Simulation summary

Within DFT-r2SCAN, γ-Bi2MoO6 is found to have a cell volume V of 501.8 Å³, a number of formula units Z of 4 and a volume per atom of 13.94 Å³.
L12 PdCu3 in Pm-3m was studied in EAM (force field), where its unit-cell volume equals 50.67 Å³, its number of formula units Z equals 1 and its volume per atom equals 12.67 Å³.
CoCu5Al in I4mm, No. 107 was studied in DFT-r2SCAN, where its conventional cell volume equals 165.6 Å³ and its number of atoms in the cell equals 14.
Zr5C4 in R-3m was studied in DFT-r2SCAN, where its volume of the unit cell (hexagonal axes) equals 393.1 Å³ and its number of atoms in the cell equals 27.
B11 TiAu in P4/nmm, No. 129 was studied in DFT-PBE, where its unit cell volume (4 atoms) equals 68.60 Å³.
Within DFT-r2SCAN, SrPtZn2Sn in Imm2 is found to have a cell volume V (10 atoms) of 218.4 Å³.
Within DFT-HSE06, barium copper sulfide fluoride (BaCuSF) in P4/nmm, No. 129 is found to have a conventional cell volume (Z = 2) of 153.6 Å³.
BaPtGe3 in Fmm2, No. 42 was studied in DFT-r2SCAN, where its volume of the unit cell equals 433.5 Å³ and its number of atoms in the cell equals 20.
Sc6OsO12 in R-3, No. 148 was studied in DFT-r2SCAN, where its unit cell volume (hexagonal axes, 57 atoms) equals 644.1 Å³ and its volume per atom equals 11.30 Å³.
Within PET-OMat-S (machine-learned potential), Ti2Nb2MoNi in P4mm is found to have a conventional cell volume (Z = 1) of 96.06 Å³.
ZrRhAl in P-62m, No. 189 was studied in PET-OMAD-S (machine-learned potential), where its unit cell volume (9 atoms) equals 151.2 Å³.
Within PET-OMat-S (machine-learned potential), ZrNbMo4 in P-3m1, No. 164 is found to have a volume of the unit cell (6 atoms) of 102.0 Å³.
Within r2SCAN+rVV10, Ba2Pt3AuBi4 in P-4m2, No. 115 is found to have a unit cell volume (10 atoms) of 265.3 Å³.
LiPt7 in Fm-3m, No. 225 was studied in DFT-PBEsol, where its unit cell volume equals 465.8 Å³ and its number of formula units Z equals 4.
Within DFT-r2SCAN, AcScSO6 in P312, No. 149 is found to have a cell volume V (9 atoms) of 116.6 Å³.
yttrium dioxymonocyanamide (Y2O2(CN2)) in P-3m1, No. 164 was studied in DFT-HSE06, where its conventional cell volume (7 atoms) equals 96.95 Å³.